DFT results

Crystal; Space group; Case; Functional; Remark; Result
CrEr3S6; No. 58; -; r2SCAN shifted to the HSE06 gap; -; "refractive index at long wavelengths 2.80; electronic permittivity 7.85; refractive index at 589 nm 3.19; birefringence at long wavelengths 0.058; birefringence at 589 nm 0.128; onset of direct absorption at 1 per μm 1.97 eV"
amorphous Hf70Si30 oxide; -; -; r2SCAN+rVV10; a learned potential made the glass; "harmonic heat capacity (500 K) 0.389 J/(g K); harmonic heat capacity (600 K) 0.405 J/(g K)"
Fe2MoP12; No. 60; molybdenum vacancy (V_Mo), at the allowed chemical potentials that minimize its formation energy; r2SCAN with HSE06 band edges; further charges may be stable; formation energy with Fermi level in mid gap 3.78 eV
AuAgF4; No. 140; fluorine interstitial (F_i), at the allowed chemical potentials that minimize its formation energy; r2SCAN with HSE06 band edges; -; formation energy with Fermi level in mid gap 0.33 eV